crystal  symmetry  functional  ΔE<sub>f</sub> [eV per atom]
CsTlTcCl<sub>6</sub>  P-31c, no. 163  r2SCAN+rVV10  -1.40
VIr  P2<sub>1</sub>/m, no. 11  SOGGA11  -0.55
Ag2HgSiTe4  P-42m  r2SCAN+rVV10  -0.06
La<sub>4</sub>PtAl<sub>12</sub>  Im-3m, no. 229  DFT (r2SCAN)  -0.54